Simulation summary

DFT-PBEsol predicts that MoPt2-type WPt<sub>2</sub> (at p = 12 GPa) (remark: without LO-TO splitting) has a highest zone-center phonon of 204 cm-1. PET-OMat-S (machine-learned potential) gives intermetallic ZrNbMo<sub>4</sub> in P-3m1 (remark: without LO-TO splitting) a highest zone-center phonon of 263 cm-1. r2SCAN+D3(BJ) predicts that C<sub>7</sub>H<sub>10</sub>O<sub>5</sub> in P2<sub>1</sub> (at p = 1 GPa) (remark: without LO-TO splitting) has a highest zone-center phonon of 3303 cm-1. DFT-PBEsol gives Ta3CrMo2 in P4/mmm (remark: without LO-TO splitting) a highest zone-center phonon of 268 cm-1.